Simulation summary

Task: estimate the DFT-r2SCAN result for triclinic La2SiO7C (P-1).
Answer: carbon 2p occupation number per atom 1.4, mean energy of the filled carbon 2p states measured from the valence band edge -6.04 eV, oxygen 2p occupation number per atom 4.8 and mean energy of the filled oxygen 2p states measured from the valence band edge -2.51 eV